First-principles data

Task: estimate the full matrix elements in PBEsol, on HSE06's bands result for CaC2-type barium peroxide (carriers: holes).
Answer: hole mobility μ_h (full matrix elements) 2 cm2/V·s